Calculated properties

- Mg3HgTe4 in P-43m, at 4 GPa: DFT-r2SCAN volume 31.3 Å³/atom